{"formula": "Cr₂AgYO₈", "sg": "I-4, tetragonal", "case": "at 300 K", "xc": "r²SCAN", "median free path of the heat carriers [nm]": 9.4, "median vg of heat-carrying phonons [km s⁻¹]": 2.3, "median τ of heat-carrying phonons [ps]": 3.8}
{"formula": "Pr₂O₃", "sg": "Ia-3, cubic", "case": "at 300 K", "xc": "r²SCAN", "median free path of the heat carriers [nm]": 140, "median vg of heat-carrying phonons [km s⁻¹]": 2.7, "median τ of heat-carrying phonons [ps]": 46}
{"formula": "PdZnCuO₄", "sg": "Imma, orthorhombic", "case": "at 600 K", "xc": "r²SCAN", "median free path of the heat carriers [nm]": 67, "median vg of heat-carrying phonons [km s⁻¹]": 3.0, "median τ of heat-carrying phonons [ps]": 18}
{"formula": "HfNi₂GeO₆", "sg": "R3, rhombohedral", "case": "at 300 K", "xc": "r2SCAN+U", "median free path of the heat carriers [nm]": 110, "median vg of heat-carrying phonons [km s⁻¹]": 3.4, "median τ of heat-carrying phonons [ps]": 24}
{"formula": "ZnSrSbF", "sg": "P4/nmm, tetragonal", "case": "at 300 K", "xc": "r²SCAN", "remark": "These force constants put the top of the spectrum at 290 cm⁻¹, where frozen waves give 316, so the fit is doubtful", "median free path of the heat carriers [nm]": 12, "median vg of heat-carrying phonons [km s⁻¹]": 1.8, "median τ of heat-carrying phonons [ps]": 6.1}
{"formula": "M'-fergusonite TaHoO₄", "case": "at 300 K", "xc": "r²SCAN", "median free path of the heat carriers [nm]": 27, "median vg of heat-carrying phonons [km s⁻¹]": 2.7, "median τ of heat-carrying phonons [ps]": 9.0}
{"formula": "BiScO4", "sg": "Cmmm", "case": "at 600 K", "xc": "r²SCAN", "median free path of the heat carriers [nm]": 22, "median vg of heat-carrying phonons [km s⁻¹]": 3.3, "median τ of heat-carrying phonons [ps]": 6.9}
{"formula": "ordered Mg₀.₁₂₅Cd₀.₈₇₅O", "sg": "P3m1, trigonal", "case": "at 300 K", "xc": "r²SCAN", "median free path of the heat carriers [nm]": 29, "median vg of heat-carrying phonons [km s⁻¹]": 1.7, "median τ of heat-carrying phonons [ps]": 15}
{"formula": "YbClF", "sg": "P4/nmm, tetragonal", "case": "at 300 K", "xc": "r²SCAN", "median free path of the heat carriers [nm]": 12, "median vg of heat-carrying phonons [km s⁻¹]": 2.0, "median τ of heat-carrying phonons [ps]": 6.7}
{"formula": "CrTeSe4", "sg": "C2/m", "case": "at 300 K", "xc": "r2SCAN+rVV10", "median free path of the heat carriers [nm]": 50, "median vg of heat-carrying phonons [km s⁻¹]": 2.3, "median τ of heat-carrying phonons [ps]": 19}
{"formula": "ullmannite-type IrBiTe", "case": "at 300 K", "xc": "r²SCAN", "median free path of the heat carriers [nm]": 110, "median vg of heat-carrying phonons [km s⁻¹]": 2.1, "median τ of heat-carrying phonons [ps]": 44}
{"formula": "Y₃SbO₇", "sg": "P-1, triclinic", "case": "at 300 K", "xc": "r²SCAN", "median free path of the heat carriers [nm]": 59, "median vg of heat-carrying phonons [km s⁻¹]": 3.7, "median τ of heat-carrying phonons [ps]": 14}
{"formula": "PdCuF₄", "sg": "P2₁/c, monoclinic", "case": "at 300 K", "xc": "r2SCAN+rVV10", "median free path of the heat carriers [nm]": 7.4, "median vg of heat-carrying phonons [km s⁻¹]": 2.2, "median τ of heat-carrying phonons [ps]": 3.3}
{"formula": "ordered Sr₀.₅Ca₀.₅O", "sg": "P4/mmm, tetragonal", "case": "at 300 K", "xc": "r²SCAN", "median free path of the heat carriers [nm]": 30, "median vg of heat-carrying phonons [km s⁻¹]": 3.7, "median τ of heat-carrying phonons [ps]": 7.6}
{"formula": "In₂CaP₂", "sg": "P6₃/mmc, hexagonal", "case": "at 600 K", "xc": "r²SCAN", "median free path of the heat carriers [nm]": 34, "median vg of heat-carrying phonons [km s⁻¹]": 2.6, "median τ of heat-carrying phonons [ps]": 12}
{"formula": "CdIn2SnAs4", "sg": "I-42m", "case": "at 600 K", "xc": "r2SCAN+rVV10", "median free path of the heat carriers [nm]": 130, "median vg of heat-carrying phonons [km s⁻¹]": 2.1, "median τ of heat-carrying phonons [ps]": 59}